Computed values

- tetragonal PbSi (No. 119): DFT (PBE) cell volume 98.61 Å³, number of formula units Z 2, volume per atom 24.65 Å³
- cubic MgZn3Se4 (No. 215): DFT-LDA cell volume 179.3 Å³, number of formula units Z 1